Calculations on TlAgSnS<sub>3</sub> (Pnma, #62) with r²SCAN yield a band centre from the valence band top (filled shells, Sn 5s) of -8.31 eV, an electrons per atom (filled shells, Sn 5p) of 2.0, an electrons per atom (filled shells, S 3p) of 4.7 and a band centre from the valence band top (filled shells, S 3p) of -2.84 eV.